Calculated properties

DFT (PBE) run on LaInPb (I4₁md) finished: unit cell volume (12 atoms) = 391.3 Å³, volume per atom = 32.61 Å³